Calculated properties

r2SCAN+rVV10 run on Cs4Fe2O3S2 (P-3m1, No. 164) finished: conventional cell volume = 291.5 Å³, number of formula units Z = 1
MACE-MPA-0 (machine-learned potential) run on GeSnO4 (P321, No. 150) finished: volume of the conventional unit cell = 254.0 Å³, number of atoms in the cell = 12
rigid-ion Morse (force field) run on Ba3SrZr4O12 (Pm, No. 6) (remark: doubtful) finished: cell volume V = 293.6 Å³, number of formula units Z = 1, volume per atom = 14.68 Å³
r²SCAN run on K4Ta3O10 (I4/mmm, No. 139) finished: conventional cell volume = 475.3 Å³, number of atoms in the cell = 34, volume per atom = 13.98 Å³
r2SCAN+rVV10 run on Cs2K2ZnBi2 (R-3m) finished: volume of the conventional unit cell (hexagonal axes) = 1007 Å³, number of atoms in the cell = 21
RPBE run on K2AgVS4 (Fddd, No. 70) finished: unit cell volume = 1929 Å³, number of formula units Z = 8, volume per atom = 30.14 Å³
EAM (force field) run on WMo3 (Cmme, No. 67) finished: conventional cell volume = 251.3 Å³, number of formula units Z = 4
LDA run on ScGaAl2O6 (R3, No. 146) finished: conventional cell volume (hexagonal axes, 30 atoms) = 280.4 Å³, volume per atom = 9.346 Å³
r2SCAN+rVV10 run on kesterite Cu2ZnSiTe4 finished: unit cell volume = 418.7 Å³, number of formula units Z = 2, volume per atom = 26.17 Å³
vdW-DF2 run on C4H8N10O8 (P-1) finished: unit cell volume = 302.0 Å³, number of atoms in the cell = 30, volume per atom = 10.07 Å³
PBEsol run on L12 YPt3 (Pm-3m, No. 221) finished: volume of the unit cell (Z = 1) = 66.92 Å³, volume per atom = 16.73 Å³
rev-vdW-DF2 run on Ga5Al3TeSe7 (P3m1, No. 156) finished: cell volume V = 411.2 Å³, number of formula units Z = 1, volume per atom = 25.70 Å³
r2SCAN+U run on Li2MnBr4 (Cmmm, No. 65) finished: volume of the unit cell (14 atoms) = 335.2 Å³
r²SCAN run on Cr2TiS4 (Cm, No. 8) finished: unit cell volume = 238.0 Å³, number of atoms in the cell = 14
r²SCAN run on TiTaSbO6 (P-1, No. 2) finished: unit cell volume = 221.0 Å³, number of formula units Z = 2
PET-OMAD-S (machine-learned potential) run on SiSe2 (I-42d, No. 122) finished: cell volume V (12 atoms) = 304.4 Å³
WC run on YGaO3 (R-3c, No. 167) finished: cell volume (hexagonal axes, Z = 6) = 333.4 Å³
r²SCAN run on Ba5Ga5Bi (P-6m2, No. 187) finished: volume of the unit cell = 345.7 Å³, number of atoms in the cell = 11
r²SCAN run on double perovskite Ba2ScNbO6 (Fm-3m, No. 225) finished: unit cell volume = 559.1 Å³, number of formula units Z = 4
HSE06 run on Bi4P3Se (Pm, No. 6) finished: unit cell volume (Z = 1) = 211.0 Å³
PBEsol run on Pb2Cd2SSe3 (Pm, No. 6) finished: volume of the conventional unit cell (8 atoms) = 196.3 Å³
mBEEF run on ZrTi2CuN (P4/mmm, No. 123) finished: unit cell volume (Z = 1) = 72.53 Å³
r2SCAN+rVV10 run on Sr8As2Te5 (R-3m, No. 166) finished: volume of the conventional unit cell (hexagonal axes, Z = 3) = 1624 Å³
r2SCANh run on NaLi2BeAlS4 (C2, No. 5) finished: unit cell volume = 685.4 Å³, number of atoms in the cell = 36
SOGGA run on AgAlGeS4 (I-4, No. 82) finished: unit-cell volume (14 atoms) = 301.3 Å³
r2SCAN+U run on Ca2CuRuO6 (P2_1/c, No. 14) finished: cell volume V = 222.4 Å³, number of atoms in the cell = 20
r2SCAN+rVV10 run on Na3BiO4 (P2/c, No. 13) finished: volume of the conventional unit cell = 204.2 Å³, number of formula units Z = 2
PBE run on BaGa2Al2 (Imm2, No. 44) finished: unit cell volume (10 atoms) = 235.6 Å³
r2SCAN+rVV10 run on Al2SeF4 (P2_1, No. 4) finished: unit-cell volume (Z = 6) = 646.4 Å³
r²SCAN run on TaNb6Co6 (R-3m, No. 166) finished: cell volume V (hexagonal axes, 39 atoms) = 550.1 Å³, volume per atom = 14.10 Å³
PBE run on SrSnZrTiO6 (F-43m) finished: unit-cell volume = 532.8 Å³, number of formula units Z = 4
r²SCAN run on LaY2ZrN4 (P2/m, No. 10) finished: unit cell volume (8 atoms) = 118.2 Å³